Computed values

When FeNi6Sn (P-6m2) is calculated with r²SCAN + spin-orbit coupling, the dimensionless magnetic hardness (κ) is 1.39, the theoretical maximum energy product is 115 kJ/m³ and the spin-only saturation magnetization μ₀M_s is 0.76 T.